Compound	Space group	Theory	Result
WMo	P4/nmm	DFT-r2SCAN	unscreened plasma energy of free electrons 7.42 eV; lowest plasmon 10.79 eV; sunlight absorbed by an opaque piece 36 %; daylight through a 10 nm film 15 %; width of hyperbolic range 0.00 eV; mean interband ε2 from 800 to 2500 nm 22
La4Ni3Sb8	P-4m2	r²SCAN+rVV10	unscreened plasma energy of free electrons 3.37 eV; least unscreened plasma energy over polarisations 0.89 eV; lowest plasmon 14.46 eV; sunlight absorbed by an opaque piece 44 %; daylight through a 10 nm film 41 %; width of hyperbolic range 0.00 eV
KLi2Au2As2	R-3m	DFT-r2SCAN	unscreened plasma energy of free electrons 3.97 eV; least unscreened plasma energy over polarisations 0.16 eV; lowest plasmon 12.25 eV; sunlight absorbed by an opaque piece 59 %; daylight through a 10 nm film 53 %; width of hyperbolic range 0.30 eV
Ca2Rh4InAs3	P-4m2	DFT-r2SCAN	unscreened plasma energy of free electrons 3.39 eV; least unscreened plasma energy over polarisations 2.98 eV; lowest plasmon 14.99 eV; plasmonic quality −ε1/ε2 at 633 nm 0.34; sunlight absorbed by an opaque piece 42 %; daylight through a 10 nm film 34 %